PBEsol gives monoclinic CoSi2Zr2 in C2/m a conventional cell volume of 311.9 Å³, a number of formula units Z of 4 and a volume per atom of 15.59 Å³.